We ran r²SCAN on Ba2Ni2Cl (P-6m2) and found that its cell volume V (Z = 1) is 135.4 Å³.
We ran PBE on T2-Al₂MgC₂ and found that its cell volume V (5 atoms) is 57.89 Å³ and its volume per atom is 11.58 Å³.